Simulation summary

Within r²SCAN, MgHf6In (space group No. 123) is found to have a real part ε_1 of the complex permittivity for 633 nm light of -3.1 and an absorptive part ε_2 of the complex permittivity for 633 nm light of 23.